Crystal & Theory & TS energy on the oxide surface [eV] & Reaction energy on oxide [eV] \\
\hline
(t-C4H9)2Si(OCH3)2 (T = 200 °C) & B3LYP-D3(BJ) & 0.96 & -0.44 \\